Computed values

hybrid DFT (HSE06) run on SnZr3Te8 [P6_3mc], neutral V_Zr center, 24-atom supercell, referenced to the pure elements (remark: doubtful: it includes the strain energy of another functional's geometry) finished: formation enthalpy = 3.7 eV
r²SCAN+rVV10 run on monolayer PdSe2 on IrTe2 finished: unrelaxed work of adhesion = 0.342 J m-2, vertical separation dz at the interface = 3.077 Å, WF of the contact = 5.141 eV
r²SCAN+U+rVV10 run on CrMnTlI6 [P312] finished: cell volume per atom = 38 Å^3/atom
r²SCAN+rVV10 run on SnIr2Sb [Pmc2_1] finished: cell volume per atom = 19 Å^3/atom
DFT (r2SCAN) run on Sr2Au7Sb [P-4m2] finished: interband part of Im ε(ω) at a photon energy of 0.5 eV = 47, interband part of Im ε(ω) at a photon energy of 0.75 eV = 45, interband part of Im ε(ω) at a photon energy of 1 eV = 36, interband part of Im ε(ω) at a photon energy of 1.25 eV = 23, interband part of Im ε(ω) at a photon energy of 1.5 eV = 18, interband part of Im ε(ω) at a photon energy of 2 eV = 14
DFT (r2SCAN) run on Ga2ZnAu8 [P-1] (remark: metallic, and in good metals electrons carry most of the heat) finished: ratio of bulk modulus to shear modulus = 5.51, longitudinal wave speed cL = 3.15 km s⁻¹, vt = 1.21 km s⁻¹, mean acoustic wave velocity = 1.37 km s⁻¹, Debye temperature TD = 157 K, amorphous limit of the lattice thermal conductivity = 0.46 W/(m·K)
DFT (r2SCAN) run on Zr3Hf8 [R-3m] finished: interband part of Im ε(ω) at a photon energy of 3 eV = 13, interband part of Im ε(ω) at a photon energy of 5 eV = 9.6
r²SCAN+rVV10 run on amorphous 97.4HfO2-2.6Al2O3 (mol%) (remark: a learned potential made the glass; this method failed its lab check; its conductivities tend to be low) finished: κAF at 600 K = 0.993 W/(m·K)
DFT (r2SCAN) run on orthorhombic triiron boride [Pnma] finished: modulus of rigidity (G) = 107 GPa, Young's modulus (Y) = 274 GPa; vs expt.: Fe3B (amorphous): Young's modulus = 175.5 GPa (293 K)
DFT (r2SCAN) run on Ru5Sr2B4 [Fmmm] finished: plasma energy = 2.92 eV, root-mean-square Fermi velocity = 2.99 ×10⁵ m/s, ρ0 × λ = 18.5 ×10⁻¹⁶ Ω m², minimum plasma energy ħω_p = 1.48 eV, largest principal plasma frequency = 3.58 eV, ρλ product along the best axis = 12.5 ×10⁻¹⁶ Ω m²
r²SCAN+rVV10 with HSE06 band edges run on single-layer PtTe2 on a NbN (100) electrode (remark: this method failed a lab check: a barrier's change between two contacts, against spectra) finished: n-SBH = 0.569 eV, p-SBH = 0.0821 eV
r²SCAN with HSE06 band edges run on potassium hexafluorogermanate [P-3m1], V_K center (remark: further charges may be stable) finished: zero-phonon energy for electron capture at a centre of charge 0 = 6.21 eV, reorganisation energy λ for electron capture by a centre of charge 0 = 2.45 eV, mean energy of the phonons coupled to electron capture by a center of charge 0 = 36 meV, lower limit on the Huang–Rhys factor for electron capture by a center of charge 0 = 68.4, classical electron capture barrier for charge state 0 = 1.44 eV, peak emission energy Eem for electron capture at charge 0 (if radiative) = 3.76 eV